First-principles data

Zr4IrSi (P4/mcc); DFT (r2SCAN); mean Zr Bader volume 18.0 Å³; mean Ir Bader volume 24.8 Å³; mean Si Bader volume 22.8 Å³
Cs3PaCl7 (Cm); r²SCAN+rVV10; mean Cs Bader volume 38.6 Å³; mean Pa Bader volume 19.3 Å³; mean Cl Bader volume 34.3 Å³
CoScTe (F-43m); DFT (r2SCAN); mean Co Bader volume 15.5 Å³; mean Sc Bader volume 11.1 Å³; mean Te Bader volume 27.9 Å³
Ti8CN7 (Fm-3m); DFT (r2SCAN); mean Ti Bader volume 7.7 Å³; mean C Bader volume 12.0 Å³; mean N Bader volume 11.3 Å³
TiGeO3 (I4/m); r²SCAN+U+rVV10; mean Ti Bader volume 7.0 Å³; mean Ge Bader volume 19.6 Å³; mean O Bader volume 13.2 Å³
LaNi3 (R-3m); DFT (r2SCAN); mean La Bader volume 19.3 Å³; mean Ni Bader volume 13.6 Å³
ThReB4 (Cmmm); DFT (r2SCAN); mean Th Bader volume 17.9 Å³; mean Re Bader volume 14.9 Å³; mean B Bader volume 8.5 Å³
CaIr6In6 (Immm); DFT (r2SCAN); mean Ca Bader volume 13.5 Å³; mean Ir Bader volume 20.6 Å³; mean In Bader volume 17.3 Å³
C4H4N2O10V4Zn (Cmcm); r²SCAN+rVV10; mean Zn Bader volume 8.5 Å³; mean V Bader volume 7.6 Å³; mean C Bader volume 9.8 Å³; mean O Bader volume 15.6 Å³; mean N Bader volume 13.0 Å³; mean H Bader volume 5.2 Å³
ZrMnCoSi2 (I-4m2); DFT (r2SCAN); mean Zr Bader volume 14.1 Å³; mean Mn Bader volume 11.6 Å³; mean Co Bader volume 13.2 Å³; mean Si Bader volume 16.5 Å³
FeIn2Te3Se (P1); r²SCAN+rVV10; mean Fe Bader volume 16.3 Å³; mean In Bader volume 23.5 Å³; mean Te Bader volume 41.5 Å³; mean Se Bader volume 34.9 Å³
Sc2Co3Si5 (C2/c); DFT (r2SCAN); mean Co Bader volume 14.2 Å³; mean Si Bader volume 14.4 Å³
BiMg2O2(PO4) (Pnma); DFT (r2SCAN); mean Bi Bader volume 20.0 Å³; mean Mg Bader volume 5.0 Å³; mean P Bader volume 2.7 Å³; mean O Bader volume 15.0 Å³
NaHg6Tl (P4/mmm); DFT (r2SCAN); mean Na Bader volume 9.6 Å³; mean Hg Bader volume 28.7 Å³; mean Tl Bader volume 26.6 Å³
In2GaBi (P2_1/m); r²SCAN+rVV10; mean In Bader volume 25.6 Å³; mean Ga Bader volume 20.6 Å³; mean Bi Bader volume 32.2 Å³
KY(NH2)4 (C2/c); DFT (r2SCAN); mean K Bader volume 21.0 Å³; mean Y Bader volume 13.4 Å³; mean N Bader volume 19.3 Å³; mean H Bader volume 5.2 Å³